DFT results

Q: What does optPBE-vdW give for C10H16N4O4 [P21/c]?
A: The cell volume V is 643.6 Å³, the number of formula units Z is 2 and the volume per atom is 9.464 Å³.

Q: What does r2SCAN+rVV10 give for TmAsSe [P4/nmm]?
A: The cell volume V is 126.4 Å³ and the number of atoms in the cell is 6.

Q: What does r2SCAN+rVV10 give for Pb2LiBrCl4 [C2/m]?
A: The cell volume V is 396.3 Å³ and the number of atoms in the cell is 16.

Q: What does PBE0 give for Al3GaO6 [R-3c]?
A: The cell volume V (hexagonal axes) is 1051 Å³, the number of atoms in the cell is 120 and the volume per atom is 8.760 Å³.

Task: estimate the optB86b-vdW result for CdTiO2Se [P4/mmm].
Answer: cell volume V (5 atoms) 78.79 Å³

Q: What does HSE06 give for SrMn4P6O24 [R-3]?
A: The cell volume V (hexagonal axes, 105 atoms) is 1241 Å³.

Task: estimate the r2SCAN+rVV10 result for RhPdSe2Br2 [C2/m].
Answer: cell volume V 560.2 Å³, number of atoms in the cell 24 and volume per atom 23.34 Å³

Task: estimate the r²SCAN result for NiPtO3 [R-3] (remark: not the ground state).
Answer: cell volume V (hexagonal axes, 30 atoms) 314.9 Å³

Q: What does r²SCAN give for rutile VO2?
A: The cell volume V (Z = 2) is 58.57 Å³.

Q: What does rigid-ion Morse (force field) give for MgZnO2 [P3m1]?
A: The cell volume V is 111.4 Å³ and the number of formula units Z is 3.

Q: What does r²SCAN give for GaZnCa [P-6m2]?
A: The cell volume V is 63.42 Å³ and the number of formula units Z is 1.

Task: estimate the r2SCAN+SOC result for PtRh2Ir [P4/mmm].
Answer: cell volume V 56.94 Å³, number of atoms in the cell 4 and volume per atom 14.24 Å³

Q: What does HSE06+D3 give for Hg3PbNa2Cl12 [C2/m]?
A: The cell volume V is 955.8 Å³ and the number of atoms in the cell is 36.

Q: What does r2SCAN+rVV10 give for Hg2ZnSe2S [Cmc21]?
A: The cell volume V (24 atoms) is 608.6 Å³.

Q: What does r²SCAN give for Ni6Ge3Sb [C2]?
A: The cell volume V (Z = 6) is 787.8 Å³.

Q: What does PBE give for Ga2LuScO6 [P-3m1]?
A: The cell volume V is 117.6 Å³ and the number of formula units Z is 1.

Q: What does r²SCAN give for TaLaO4 [P2/c]?
A: The cell volume V is 165.7 Å³ and the number of formula units Z is 2.

Q: What does r2SCAN+rVV10 give for C30H26N8NiO4S6 [P-1]?
A: The cell volume V is 803.3 Å³ and the number of atoms in the cell is 75.

Q: What does HSE06 give for Ga5MgPt4 [Cm]?
A: The cell volume V (20 atoms) is 331.6 Å³.

Task: estimate the r²SCAN result for W2ZnBaTe6 [P-1].
Answer: cell volume V (Z = 2) 642.4 Å³ and volume per atom 32.12 Å³

Q: What does PBE+D3(BJ) give for AlBAs2 [P-6m2]?
A: The cell volume V (Z = 1) is 89.51 Å³.

Task: estimate the PBEsol result for HfW2MoN4 [P-6m2].
Answer: cell volume V 82.56 Å³, number of atoms in the cell 8 and volume per atom 10.32 Å³

Task: estimate the r²SCAN result for InCuCa2 [Fmmm].
Answer: cell volume V 3308 Å³ and number of formula units Z 32

Task: estimate the r²SCAN result for GaPd6CaSr [Cm].
Answer: cell volume V 334.6 Å³ and number of atoms in the cell 18